Computed values

| Formula | Space group | Theory | Result |
|---|---|---|---|
| KNiBr3 | Pnma | r²SCAN+U+rVV10 | volume of the conventional unit cell 519.2 Å³; number of formula units Z 4; volume per atom 25.96 Å³ |
| TiFeRhAl | F-43m | r²SCAN | volume of the conventional unit cell 208.0 Å³; number of formula units Z 4 |